{"formula": "AgCoRhF6", "sg": "P312", "case": "at 300 K", "xc": "r²SCAN+U", "median heat-carrier speed in the least thermally conductive direction [km s⁻¹]": 1.2, "median relaxation time of heat-carrying phonons along the lowest-κ direction [ps]": 5.0}
{"formula": "L10 PtV", "case": "at a temperature of 600 K", "xc": "r²SCAN", "median heat-carrier speed in the least thermally conductive direction [km s⁻¹]": 2.3, "median relaxation time of heat-carrying phonons along the lowest-κ direction [ps]": 14}
{"formula": "MgAl2S4", "sg": "Pnma", "case": "at 300 K", "xc": "r²SCAN", "median v_g of heat-carrying phonons along the κ_max direction [km s⁻¹]": 2.9, "median τ of heat-carrying phonons along the κ_max direction [ps]": 8.4}
{"formula": "Pr2SnS5", "sg": "Pbam", "case": "at 300 K", "xc": "r²SCAN", "median v_g of heat-carrying phonons along the κ_max direction [km s⁻¹]": 2.1, "median τ of heat-carrying phonons along the κ_max direction [ps]": 4.4}
{"formula": "BaBe2(BO3)2", "sg": "Fddd", "case": "at 300 K", "xc": "r²SCAN", "median v_g of heat-carrying phonons along the κ_max direction [km s⁻¹]": 2.9, "median τ of heat-carrying phonons along the κ_max direction [ps]": 1.7}
{"formula": "BaKB5O9", "sg": "P2_1/c", "case": "at a temperature of 300 K", "xc": "r²SCAN", "median v_g of heat-carrying phonons along the κ_max direction [km s⁻¹]": 1.9, "median τ of heat-carrying phonons along the κ_max direction [ps]": 4.4}
{"formula": "HfSeS", "sg": "P2_1/m", "case": "at a temperature of 300 K", "xc": "r²SCAN+rVV10", "median heat-carrier speed in the least thermally conductive direction [km s⁻¹]": 1.4, "median relaxation time of heat-carrying phonons along the lowest-κ direction [ps]": 75}
{"formula": "Mo2Cu3O9", "sg": "P-1", "case": "at a temperature of 300 K", "xc": "r²SCAN", "median heat-carrier speed in the least thermally conductive direction [km s⁻¹]": 0.96}
{"formula": "SnLa2S5", "sg": "Pbam", "case": "at a temperature of 600 K", "xc": "r²SCAN", "median v_g of heat-carrying phonons along the κ_max direction [km s⁻¹]": 2.0, "median τ of heat-carrying phonons along the κ_max direction [ps]": 2.1}
{"formula": "orthorhombic CuGeO3", "case": "at a temperature of 300 K", "xc": "r²SCAN+rVV10", "median v_g of heat-carrying phonons along the κ_max direction [km s⁻¹]": 3.1, "median τ of heat-carrying phonons along the κ_max direction [ps]": 4.7}
{"formula": "CuSbS3", "sg": "R-3", "case": "at a temperature of 600 K", "xc": "r²SCAN+rVV10", "median v_g of heat-carrying phonons along the κ_max direction [km s⁻¹]": 2.8, "median τ of heat-carrying phonons along the κ_max direction [ps]": 17}
{"formula": "ScPSe2S2", "sg": "P-1", "case": "at 600 K", "xc": "r²SCAN+rVV10", "median v_g of heat-carrying phonons along the κ_max direction [km s⁻¹]": 1.8, "median τ of heat-carrying phonons along the κ_max direction [ps]": 6.0}
{"formula": "YLaO2Se", "sg": "P2_1/m", "case": "at a temperature of 600 K", "xc": "r²SCAN", "median heat-carrier speed in the least thermally conductive direction [km s⁻¹]": 1.9, "median relaxation time of heat-carrying phonons along the lowest-κ direction [ps]": 8.2}
{"formula": "LaKO2", "sg": "R-3m", "case": "at a temperature of 300 K", "xc": "r²SCAN", "median v_g of heat-carrying phonons along the κ_max direction [km s⁻¹]": 2.3, "median τ of heat-carrying phonons along the κ_max direction [ps]": 4.8}
{"formula": "lizardite-1T (Mg3Si2O9H4)", "case": "at a temperature of 300 K", "xc": "r²SCAN+rVV10", "thermal-conductivity-weighted median phonon group velocity [km s⁻¹]": 4.5}
{"formula": "CrGa2S4", "sg": "P-1", "case": "at a temperature of 600 K", "xc": "r²SCAN+rVV10", "median v_g of heat-carrying phonons along the κ_max direction [km s⁻¹]": 2.1, "median τ of heat-carrying phonons along the κ_max direction [ps]": 5.9}
{"formula": "AlCuP2Se6", "sg": "R3", "case": "at a temperature of 600 K", "xc": "r²SCAN+rVV10", "median v_g of heat-carrying phonons along the κ_max direction [km s⁻¹]": 1.6, "median τ of heat-carrying phonons along the κ_max direction [ps]": 5.2}
{"formula": "MnTe2S6", "sg": "C2/m", "case": "at 300 K", "xc": "r²SCAN+rVV10", "median v_g of heat-carrying phonons along the κ_max direction [km s⁻¹]": 2.6, "median τ of heat-carrying phonons along the κ_max direction [ps]": 6.5}